formula, symmetry, case, functional, remark, result
CaAl4O7, C2/c, -, DFT-r2SCAN, -, largest phonon frequency in the Brillouin zone 1021 cm⁻¹; maximum ω_LO(Γ) 1021 cm⁻¹; mean phonon frequency 464 cm⁻¹; Debye temperature from the mean lattice vibrational frequency 890 K; largest phonon band gap 14 cm⁻¹; vibrational energy at 0 K 86.2 meV per atom
LaGeSbO6, P312, -, DFT-r2SCAN, without LO-TO splitting, highest Γ-point phonon frequency 704 cm⁻¹
ZrRhGe, P-62m, -, DFT-r2SCAN, -, real part ε_1 of the complex permittivity for 633 nm light 8.2; imaginary part of the relative permittivity at 633 nm 20
ordered Mg0.5Cd0.5Te, I-42d, vanadium on the Mg site, r2SCAN+rVV10 with HSE06 band edges, -, emission bandwidth at 300 K for electron capture by a center of charge +1 0.30 eV
KCePo2, R-3m, -, r2SCAN+rVV10, -, electron eff. mass (ab plane) 13 m_0
Sr8Pt2In, C2/m, -, DFT-r2SCAN, -, Sr 4d partial density of states at the Fermi level per eV per Sr atom 0.69; Pt 5d partial density of states at the Fermi level per eV per Pt atom 0.096; In 5s partial density of states at the Fermi level per eV per In atom 0.031; In 5p partial density of states at the Fermi level per eV per In atom 1.47
Sn2MoSiO6, R3, -, rVV10, -, mean density of states in a window of roughly ±0.2 eV centred on E_F 0.438 states/eV per atom; spin polarization near E_F 100 %; G_VRH 17.59 GPa; E_VRH 46.82 GPa; elastic stiffness c11 140.8 GPa; elastic stiffness c12 100.2 GPa
Mg2Hf2VN5, C2/m, "double counting: fixed, bands: pbesol, kelvin: 600", "PBEsol+DMFT at 600 K with a fixed double counting, paramagnetic", -, energy gap from paramagnetic DMFT 0.0 eV; largest PM-state long-lived site magnetic moment along one axis calculated with DMFT 1.28 μB; maximum DMFT instantaneous local moment √⟨m_z²⟩ 2.04 μB
Ca2Cu7Zn3, P2/m, -, DFT-r2SCAN, -, ρλ along the worst axis 14.2 ×10⁻¹⁶ Ω m²
C7H15NO3, P21, -, r2SCAN+rVV10, -, per-atom electron population of the occupied C(2p) states 2.8; C 2p-band center vs. VBM (occupied states) -5.17 eV; per-atom electron population of the occupied H(1s) states 0.6; H 1s-band center vs. VBM (occupied states) -5.35 eV; per-atom electron population of the occupied O(2p) states 4.8; O 2p-band center vs. VBM (occupied states) -2.63 eV
film of vanadium nitride (100) [Fm-3m] on LaMg(100) [Pm-3m], -, -, r2SCAN+rVV10, -, work of separation 1.94 J m⁻²; shortest nearest-neighbour distance across the interface 2.39 Å; Φ(VN) − Φ(LaMg) 1.27 eV
ordered MgSe0.8S0.2, Immm, "Li on the Mg site, Wyckoff 2a (0, 0, 0), at the chemical potential limit that most favors the defect", r2SCAN with HSE06 band edges, further charges may be stable, "formation energy (charge +1, Fermi level at VBM) 1.91 eV; formation energy (charge 0, Fermi level at VBM) 0.95 eV; formation energy (charge -1, Fermi level at VBM) 0.99 eV"
NaLa2FeO6, R-3, "neutral La vacancy, supercell size: 30 atoms", PBEsol+DMFT, -, largest screened d-shell local moment in the paramagnetic phase 2.855 μB; highest instantaneous on-site magnetic moment of the d electrons 3.119 μB
orthorhombic iron ditelluride, -, -, DFT-r2SCAN, -, band gap pressure coefficient -5.5 meV/GPa; calculated V(dE_g/dV) 0.54 eV; calculated change in the smallest direct energy gap per unit volumetric strain 0.27 eV; bulk modulus (K) 97.2 GPa
Ca2Ge3O8, C2/m, Li on the Ca site, r2SCAN with HSE06 band edges, further charges may be stable, "zero-phonon energy for electron capture at a centre of charge 0 3.48 eV; Franck-Condon shift d_FC for capture of an electron by a center of charge 0 1.29 eV; mean phonon energy E_ph for capture of an electron by the 0 charge state 65 meV; S (Huang–Rhys, lower bound) for e⁻ capture at q = 0 19.9; classical electron capture barrier for charge state 0 0.93 eV; emission peak energy for radiative electron capture in charge state 0 2.19 eV"
VHfCN, R3m, -, PET-MAD-S 1.6 (machine-learned potential), without LO-TO splitting, highest Γ-point phonon frequency 704 cm⁻¹